Task: estimate the DFT (LDA) result for RuSi₂ (ruthenium silicide) (Fm3̄m).
Answer: cell volume V (Z = 4) 176.2 Å³

Q: What does BLYP+D3(BJ) give for Cs₂PoI₆ (Fm3̄m)?
A: The cell volume V is 1646 Å³ and the number of atoms in the cell is 36.

Task: estimate the vdW-DF-cx result for GaSc₃N₃As (P3m1).
Answer: cell volume V 129.0 Å³ and number of formula units Z 1

Task: estimate the hybrid DFT (HSE06) result for spinel Co₂GeO₄.
Answer: cell volume V (Z = 8) 576.8 Å³

Task: estimate the DFT (PBEsol) result for CSi7 (R3).
Answer: cell volume V (hexagonal axes) 373.4 Å³ and number of atoms in the cell 24

Q: What does DFT (r2SCAN) give for RhPt₅B₃ (rhodium platinum boride) (C2/m)?
A: The cell volume V is 473.0 Å³ and the number of formula units Z is 4.

Task: estimate the RPBE result for YbP (Fm-3m).
Answer: cell volume V (8 atoms) 183.8 Å³ and volume per atom 22.98 Å³

Q: What does DFT (r2SCAN) give for La8Co2In3 (Pmn21)?
A: The cell volume V (Z = 2) is 765.7 Å³.

Q: What does hybrid DFT (HSE06) give for KAgH₂F₄ (I422)?
A: The cell volume V is 203.3 Å³, the number of atoms in the cell is 16 and the volume per atom is 12.71 Å³.

Task: estimate the DFT (r2SCAN) result for ZrVWC₂ (zirconium vanadium tungsten carbide) (R3m).
Answer: cell volume V (hexagonal axes) 183.5 Å³ and number of formula units Z 3

Task: estimate the DFT (r2SCAN) result for the Pt-Cu compound Pt₃Cu₂ (R3̄m).
Answer: cell volume V (hexagonal axes) 209.8 Å³ and number of atoms in the cell 15

Task: estimate the PET-OMat-S (machine-learned potential) result for the Mn-Co compound MnCo₃ (R3̄m).
Answer: cell volume V (hexagonal axes, 12 atoms) 137.1 Å³ and volume per atom 11.42 Å³

Task: estimate the DFT (PBEsol) result for the Hf-Co-Rh-Zn compound Hf₈CoRhZn₂ (I4/mmm).
Answer: cell volume V (Z = 2) 440.0 Å³ and volume per atom 18.33 Å³

Q: What does DFT (r2SCAN) give for Mn4ZnGaN2 (P-6m2)?
A: The cell volume V is 95.04 Å³, the number of atoms in the cell is 8 and the volume per atom is 11.88 Å³.

Task: estimate the DFT (r2SCAN) result for TaVGe (tantalum vanadium germanide) (P4/nmm).
Answer: cell volume V 90.96 Å³ and number of atoms in the cell 6

Task: estimate the DFT (PBE) result for InCu₇O₄ (indium copper oxide) (C2/m).
Answer: cell volume V (Z = 2) 356.6 Å³

Q: What does optB86b-vdW give for the Ti-Tl compound TiTl₂ (R3̄m)?
A: The cell volume V (hexagonal axes, Z = 3) is 204.3 Å³ and the volume per atom is 22.70 Å³.

Task: estimate the DFT (PBEsol) result for Cs2HfF6 (P-3m1).
Answer: cell volume V (9 atoms) 174.1 Å³

Q: What does optB88-vdW give for 2H-MoSe₂ (P6₃/mmc)?
A: The cell volume V is 126.6 Å³ and the number of atoms in the cell is 6.

Q: What does DFT (r2SCAN) give for Tl₄PbTe₃ (thallium lead telluride) (I4/mcm)?
A: The cell volume V is 1069 Å³ and the number of atoms in the cell is 32.

Q: What does DFT (PBE) give for TaFe6In6 (P6/mmm)?
A: The cell volume V (Z = 1) is 219.3 Å³.

Q: What does DFT (PBEsol) give for TiV₂C₂ (titanium vanadium carbide) (Immm)?
A: The cell volume V (Z = 2) is 108.3 Å³.

Q: What does DFT (r2SCAN) give for CoTi₂WN₅ (cobalt titanium tungsten nitride) (Cmc2₁)?
A: The cell volume V (36 atoms) is 388.1 Å³.

Q: What does DFT (r2SCAN) give for Ag₂Cu₂TiS₄ (silver copper titanium sulfide) (I4̄2m)?
A: The cell volume V (Z = 2) is 357.3 Å³ and the volume per atom is 19.85 Å³.

Q: What does DFT (LDA) give for CdInBiTe (cadmium indium bismuth telluride) (R3m)?
A: The cell volume V (hexagonal axes, Z = 3) is 421.5 Å³.

Q: What does HSE06+D3(BJ) give for WMo₂S₂Se₄ (Cm)?
A: The cell volume V is 326.6 Å³ and the number of atoms in the cell is 18.

Task: estimate the r2SCAN+rVV10 result for InSbSi2Te6 (R3).
Answer: cell volume V (hexagonal axes, Z = 3) 951.9 Å³

Q: What does DFT (r2SCAN) give for Hf3AlC (Cmcm)?
A: The cell volume V (20 atoms) is 344.4 Å³.

Q: What does DFT (r2SCAN) give for the Ca-Pt-Au compound CaPt₄Au (F4̄3m)?
A: The cell volume V (24 atoms) is 426.5 Å³.

Task: estimate the HSEsol result for double perovskite Sr₂CdTeO₆.
Answer: cell volume V 267.0 Å³, number of atoms in the cell 20 and volume per atom 13.35 Å³

Q: What does DFT (PBEsol) give for CaMg5As4 (P-3m1)?
A: The cell volume V (Z = 1) is 219.8 Å³.

Task: estimate the DFT (r2SCAN) result for In₆S₇ (indium sulfide) (P2₁/m).
Answer: cell volume V 609.2 Å³ and number of atoms in the cell 26